Computed values

F6 Ge1 Ni1 (R-3) was studied in HISS, where its directionally averaged hole effective mass (harmonic mean) equals 5.434 m₀ and its largest on-site spin moment equals 1.836 μ_B. N1 O2 Sr1 Ta1 (Cc) was studied in r2SCAN, where its hull distance equals 0.0 meV per atom, its atomisation energy per atom equals 6.72 eV atom⁻¹, its ρ_calc equals 7.96 g/cc and its formation enthalpy with spin-orbit coupling equals -2.675 eV atom⁻¹. the Ca1 Nd6 Sc7 Te14 (3-1-24) surface (R-3) was studied in r2SCAN, where its surface formation energy equals 0.4 J/m². Within r2SCAN, C1 Dy2 Fe2 Si2 (C2/m) is found to have an atomic volume of 16 Å³/atom. C2H18CdN2O12S2 (P-1) (+1.6% biaxial strain parallel to (001)) was studied in r2SCAN+D3(BJ), where its effective mass of electrons equals 0.83 m₀. Within r2SCAN, Ge2 Ir2 Nb1 Ta1 (Pm) is found to have a hull distance of 0.0 meV per atom, an atomisation energy per atom of 6.78 eV atom⁻¹, a ρ_calc of 12.45 g/cc and a formation enthalpy with spin-orbit coupling of -0.716 eV atom⁻¹. Within r2SCAN, rhombohedral Bi (R-3m) (+1.5% strain along the [11-20] axis, no transverse cell relaxation) (remark: doubtful: the k-mesh, or the interpolation on it, may be too coarse) is found to have a density of states N(E) averaged over approximately E_F ± 0.2 eV of 0.075 states/eV per atom. Ba2 Ga1 Pd3 Sn4 (P-4m2) was studied in r2SCAN, where its real relative permittivity (n² − k²) at 633 nm equals -10 and its imaginary part of the dielectric function at 633 nm equals 13. Within r2SCAN+rVV10 with HSE06 band edges, P63/mmc BaAgSb(10-12) on Pbcn BiVO4(001) is found to have a valence band offset of BaAgSb with respect to BiVO4 of 3.71 eV and a conduction band offset of BaAgSb with respect to BiVO4 of 0.514 eV. Within r2SCAN, Br1 Mo3 S3 (R-3) is found to have a 4d-projected electron count per Mo site in the occupied bands of 5.2, a mean energy of the filled molybdenum 4d states measured from the Fermi level of -2.75 eV, a 3p-projected electron count per S site in the occupied bands of 4.4, a mean energy of the filled sulfur 3p states measured from the Fermi level of -3.96 eV, a 4p-projected electron count per Br site in the occupied bands of 5.2 and a mean energy of the filled bromine 4p states measured from the Fermi level of -4.33 eV. Within r2SCAN, Au1 Ni2 Sc1 (P4/mmm) (remark: metallic, and in good metals electrons carry most of the heat) is found to have a B/G of 2.21, a longitudinal sound velocity v_L of 4.94 km s⁻¹, a shear wave velocity of 2.62 km s⁻¹, an average sound speed v_avg of 2.93 km s⁻¹, a Debye temperature of 362 K and a lower limit of lattice thermal conductivity of 0.97 W/(m·K). Within HSE06, Al1 Mo1 Rh1 (I4mm) is found to have a formation energy of -0.6 eV atom⁻¹. A random alloy of CuIn0.125B0.875S2 (I-42d) was studied in r2SCAN, where its formation energy equals -0.4 eV atom⁻¹. Within rigid-ion Morse (force field), MgZnO2 (P63mc) (at 3 GPa) is found to have an atomic volume of 12 Å³/atom. Within HSE06 + SOC, holes in Ge3(PO4)F3 (P1) is found to have a Seebeck coefficient S at T = 600 K and doping concentration 1e+18 cm⁻³ of 722 μV K⁻¹, a Seebeck coefficient S at T = 600 K and doping concentration 1e+19 cm⁻³ of 524 μV K⁻¹, a Seebeck coefficient S at T = 600 K and doping concentration 1e+20 cm⁻³ of 329 μV K⁻¹ and a Seebeck coefficient S at T = 600 K and doping concentration 1e+21 cm⁻³ of 157 μV K⁻¹. Cu3 Ta1 (P4/mmm) was studied in r2SCAN, where its formation energy equals 0.1 eV atom⁻¹. Experimentally, Fe3 O4 (Fd-3m) has an ordered moment of 4 μB (powder, for Fe, 298 K, A (tetrahedral) site, room temperature uncertain). Fe3 O4 (Fd-3m) was studied in PBEsol+SOC (remark: doubtful: the run may have ended in a false, metastable or unconverged electronic or spin state), where its density of states N(E) averaged over approximately E_F ± 0.4 eV equals 0.866 states/eV per atom and its largest on-site spin moment equals 3.353 μ_B. Fe6 Ga1 Sc12 (Im-3) was studied in r2SCAN, where its 3d-projected electron count per Sc site in the occupied bands equals 1.9, its mean energy of the filled scandium 3d states measured from the Fermi level equals -1.42 eV, its 3d-projected electron count per Fe site in the occupied bands equals 6.9, its mean energy of the filled iron 3d states measured from the Fermi level equals -2.30 eV, its 4s-projected electron count per Ga site in the occupied bands equals 1.3 and its mean energy of the filled gallium 4s states measured from the Fermi level equals -6.24 eV. the calcium iodide (0001) (P-3m1)/neodymium oxide (0001) (P-3m1) heterojunction was studied in r2SCAN+rVV10 with HSE06 band edges (remark: 4f levels left out), where its valence band offset of CaI2 with respect to Nd2O3 equals -0.31 eV and its conduction band offset of CaI2 with respect to Nd2O3 equals -1.31 eV. Within PBEsol, In3 Ni3 Pd2 (P-62m) is found to have an atomic volume of 16 Å³/atom. Au2 Ba8 Pt1 (C2/m) was studied in r2SCAN, where its plasma frequency equals 1.60 eV, its rms band velocity at the Fermi level equals 2.18 ×10⁵ m/s, its λ × ρ_0 equals 46.1 ×10⁻¹⁶ Ω m², its ω_p,min equals 1.52 eV, its maximum plasma frequency equals 1.76 eV and its ρ × λ (best axis) equals 39.4 ×10⁻¹⁶ Ω m². Mg1 S4 Zn3 (I-42m) (temperature: 300) was studied in Boltzmann equation in r2SCAN+rVV10, where its average lattice thermal conductivity at 300 K (r2SCAN+rVV10) equals 19.7 W/(m·K), its r2SCAN BTE phonon thermal conductivity κ_ph in the direction of poorest heat conduction at 300 K equals 19.59 W/(m·K), its κ_L,max/κ_L,min at 300 K (r2SCAN, BTE) equals 1.01, its mean relative phonon linewidth at 300 K (BTE, r2SCAN) equals 1.38 % and its wave-like tunneling fraction of the lattice thermal conductivity at 300 K from the Boltzmann transport equation with r2SCAN equals 0.80 %. Within r2SCAN, recoil-free γ-ray resonance absorption by tin-119 in Al1 Pt15 Sn4 (P4/mmm) is found to have an average isomer shift relative to CaSnO3 or SnO2 of 1.43 mm/s. Within WC, Lu2 Sb1 Te1 (P4/mmm) is found to have a formation energy of -1.1 eV atom⁻¹.